DFT results

crystal  space group  case  method  theoretical band gap [eV]
CTe₂  Ibam, #72  input symmetry Ibam, SG 72  r²SCAN+rVV10  0.3